WC run on K8Te3Se (space group Pm-3m) (remark: doubtful: it includes the strain energy of another functional's geometry) finished: ΔH_mix relative to K2Te (Fm-3m) and K2Se (Fm-3m) = 5.606 meV atom⁻¹